Calculated properties

When N on O's site in CaPt3O6 (Cmmm) (site 8p at 0.21 0.37 0, in the growth that favours it most) is calculated with r2SCAN with HSE06 band edges (remark: further charges may be stable), the formation energy with Fermi level in mid gap is 2.22 eV.

We ran DFT-r2SCAN on Li/Nb site exchange in layered LiNbO2 (charge: 0) and found that its energy to exchange two nearby atoms is 4.99 eV.

When S replacing N in C9H7AgN2 (P2_1) (2a position, fractional coordinates 0.02, 0.51, 0.29, equilibrated with the crystal's decomposition phases) is calculated with r2SCAN+rVV10 with HSE06 band edges, the formation energy with Fermi level at valence band top (charge 0) is 2.25 eV and the formation energy with Fermi level at valence band top (charge -1) is 5.67 eV.

When the (0001) surface plane of Pr5GdO8 (P3m1) is calculated with DFT-r2SCAN (remark: may be polar), the surface energy is 0.7 J/m2.

When MgLaNi2Bi2 (P-3m1) is calculated with DFT-r2SCAN (remark: without LO-TO splitting), the highest zone-center phonon frequency is 223 cm-1.

We ran HSE06+SOC on holes in SrY2O4 (Fd-3m) and found that its Seebeck coefficient at 900 K (doping 1e+18 per cm³) is 832 μV/K, its Seebeck coefficient at 900 K (doping 1e+19 per cm³) is 633 μV/K, its Seebeck coefficient at 900 K (doping 1e+20 per cm³) is 435 μV/K and its Seebeck coefficient at 900 K (doping 1e+21 per cm³) is 237 μV/K.

When a film of Sn(100) on Al-ended Ta2AlC(0001) (211 MAX structure) is calculated with r2SCAN+rVV10, the work of separation is 1.83 J/m², the work of adhesion (at most twice the metal's surface energy) is 1.19 J/m², the contact angle is 0 degrees and the spacing is 2.50 Å.

We ran DFT-r2SCAN on ScBiO4 (Cmmm) (remark: without LO-TO splitting) and found that its highest zone-center phonon frequency is 690 cm-1.

We ran DFT-r2SCAN on Ca4GeS5 (I4) (remark: signs depend on the cell's orientation) and found that its piezoelectric stress coefficient (e14) is 0.44 C/m², its piezoelectric stress coefficient (e15) is -1.11 C/m², its piezoelectric stress coefficient (e31) is -0.21 C/m² and its piezoelectric stress coefficient (e33) is -0.11 C/m².

When CsBr3 (Pnma) is calculated with r2SCAN+rVV10, the highest phonon frequency is 230 cm-1, the highest longitudinal phonon frequency at gamma is 230 cm-1, the mean phonon frequency is 83 cm-1, the Debye temperature of the mean phonon frequency is 159 K, the widest phonon gap is 36 cm-1 and the zero point energy is 15.4 meV/atom.

We ran DFT-r2SCAN on Ca4AgAu3 (I4/mmm) and found that its nearest neighbours (Ca–Au) is 3.09 Å and its nearest neighbours (Ca–Ag) is 3.15 Å.

When Y5PdAu4Ga30 (P4/m) is calculated with DFT-r2SCAN, the formation energy is -0.4 eV/atom.

We ran r2SCAN with HSE06 band edges on Mg replacing Cu in enargite-type Cu3PS4 (Wyckoff site 2a, x = 0, y = 0.15, z = 0) and found that its zero phonon line (hole capture at charge -1) is 1.77 eV, its relaxation energy (hole capture at charge -1) is 0.45 eV, its mean phonon energy (hole capture at charge -1) is 31 meV, its lower bound on the Huang Rhys factor (hole capture at charge -1) is 14.7 and its emission peak if radiative (hole capture at charge -1) is 1.32 eV.

We ran DFT-PBEsol on Fe6Co2Pt3Ni (Amm2) and found that its volume is 12 Å³/atom.

When La5Cu4As4O4Cl2 (I4/mmm) is calculated with DFT-r2SCAN, the interband ε2 (0.5 eV) is 8.6, the interband ε2 (0.75 eV) is 15, the interband ε2 (1 eV) is 5.5, the interband ε2 (1.25 eV) is 1.4, the interband ε2 (1.5 eV) is 2.5 and the interband ε2 (2 eV) is 18.

We ran r2SCAN+U+rVV10 on RbMnInCl4 (P2_1/m) and found that its mean Bader basin volume (Rb) is 28.7 Å³, its mean Bader basin volume (Mn) is 13.3 Å³, its mean Bader basin volume (In) is 30.9 Å³ and its mean Bader basin volume (Cl) is 33.2 Å³.